Simulation summary

Crystal, Space group, Method, Unit-cell volume [Å³], Number of formula units Z, Volume per atom [Å³]
CdMg3O4, "Cm, monoclinic", WC, 210.2, 2, 13.14